When B3 MgSe is calculated with r2SCAN meta-GGA, the temperature coefficient of the band gap at 300 K is -1.00 meV/K, the band gap ZPR is -195 meV, the total bandgap shift (zero-point + thermal) at 300 K is -404 meV, the thermal shift of the energy gap on going from 0 to 300 K is -209 meV and the orientationally averaged clamped-ion permittivity is 4.20. Measurements on MgSe (rock-salt, Fm-3m) find an electronic permittivity of 5.95.
We ran r2SCAN meta-GGA on half-Heusler TiRhSb and found that its (∂E<sub>g</sub>/∂T)_V at 300 K is -0.18 meV/K, its explicit (electron-phonon) part of the zero-point shift of E<sub>g</sub> is -38 meV and its phonon-induced band gap shift at 300 K (fixed lattice, including zero-point motion) is -74 meV.
When GaAl2As3 (space group Cc) is calculated with r2SCAN meta-GGA, the implicit (volume expansion) part of the temperature derivative of the energy gap at 300 K is 0.02 meV/K, the zero-point lattice expansion (ZPLE) contribution to the band gap ZPR is 7 meV and the thermal expansion contribution to the band gap renormalization at 300 K (including zero-point expansion) is 11 meV.
When chalcopyrite MgSiP<sub>2</sub> is calculated with r2SCAN meta-GGA, the implicit (volume expansion) part of the temperature derivative of the energy gap at 300 K is -0.03 meV/K, the zero-point lattice expansion (ZPLE) contribution to the band gap ZPR is 4 meV and the thermal expansion contribution to the band gap renormalization at 300 K (including zero-point expansion) is -3 meV.